{"compound": "tetragonal Ta4NbW", "space_group": "P4/mmm", "method": "DFT-PBEsol", "cell volume [Å³]": 103.4, "number of formula units Z": 1}
{"compound": "orthorhombic SrCuS2", "space_group": "Cmcm", "method": "DFT (r2SCAN)", "cell volume [Å³]": 368.8, "number of formula units Z": 4}